Computed values

Crystal  Symmetry  Functional  Electron mobility μn in the solar cell [cm2/V·s]  Hole mobility in the cell [cm2/V·s]
Na2PtS2  Cmc21  AMSET (on r²SCAN's bands)  15.8  3.6